Calculated properties

Q: What does GFN1-xTB (tight binding) give for Si2 Sn1 (space group P6/mmm, No. 191) (remark: doubtful: it relaxed to a cell whose proportions differ from the given one's by over 8%)?
A: The cell volume (Z = 1) is 51.32 Å³.

Task: estimate the SevenNet-0+D3(BJ) (machine-learned potential) result for F5 Li1 Tl4 (space group I4/m, No. 87).
Answer: cell volume (Z = 2) 363.1 Å³ and volume per atom 18.15 Å³

Q: What does r²SCAN+rVV10 give for PbYCuTe3 (space group Cmcm)?
A: The cell volume (Z = 4) is 689.8 Å³.

Task: estimate the r²SCAN result for BaCuSi2P3 (space group P21/m).
Answer: cell volume (14 atoms) 305.6 Å³

Q: What does PET-OMAD-S (machine-learned potential) give for TaNb2Si2Ge4 (space group P1)?
A: The cell volume (9 atoms) is 138.2 Å³ and the volume per atom is 15.35 Å³.

Task: estimate the GGA-PBE result for Pd4 Si4 W5 (space group I4/m, No. 87).
Answer: cell volume (26 atoms) 386.9 Å³

Task: estimate the LDA result for chalcopyrite CdSnP2 (space group I-42d).
Answer: cell volume (16 atoms) 396.1 Å³

Q: What does PET-OMat-S (machine-learned potential) give for Cl2 S4 Sc2 Ti1 (space group I4/mmm, No. 139)?
A: The cell volume (18 atoms) is 519.7 Å³.

Task: estimate the PET-OMat-S (machine-learned potential) result for Ba1 Ca1 Mn2 O6 (space group P-6m2, No. 187).
Answer: cell volume 133.7 Å³ and number of formula units Z 1

Task: estimate the r²SCAN+rVV10 result for Cu1 Ge2 Sb2 (space group I41/amd, No. 141).
Answer: cell volume 509.8 Å³ and number of formula units Z 4

Task: estimate the r²SCAN result for BiO(HCO2) (space group P21/m, No. 11).
Answer: cell volume 145.3 Å³, number of atoms in the cell 12 and volume per atom 12.11 Å³

Q: What does GGA-PBEsol give for Ge1 S4 Sb1 Y1 (space group I-4m2, No. 119)?
A: The cell volume (14 atoms) is 315.3 Å³.

Q: What does r²SCAN give for AlN (aluminium nitride) (space group F-43m, No. 216)?
A: The cell volume is 83.44 Å³ and the number of atoms in the cell is 8.

Task: estimate the r²SCAN result for FeGaB (space group Cmcm).
Answer: cell volume 123.2 Å³ and number of formula units Z 4

Task: estimate the HSE06 result for PbCdSe2 (space group Pmc21).
Answer: cell volume 267.8 Å³ and number of atoms in the cell 8

Q: What does GGA-PBEsol give for C3 Ge1 Si2 (space group Cm, No. 8)?
A: The cell volume (48 atoms) is 523.8 Å³ and the volume per atom is 10.91 Å³.